Calculated properties

According to SOGGA11, Co3Pd2 [R-3m] (spins ferromagnetic) has a net moment of 1.17 μB/atom.